First-principles data

| Compound | Symmetry | Functional | Calculated VBM–CBM gap [eV] |
|---|---|---|---|
| Mg2Cd3S4Se | Imm2 | HSE06 | 2.7 |